I on Se's site in GaSe (C2/m) (site 4i at 0.04 0 0.33) was studied in r2SCAN+rVV10 with HSE06 band edges (remark: further charges may be stable), where its emission linewidth at 300 K for hole capture by the -1 charge state equals 0.37 eV.
An oxygen vacancy defect (Vac$_{O}$) in magnesium orthogermanate (Imma, #74) (site multiplicity 8, Wyckoff letter i, coordinates 0.22, 0.25, 0.0) was studied in r2SCAN with HSE06 band edges, where its emission linewidth at 300 K for hole capture by the +1 charge state equals 0.74 eV.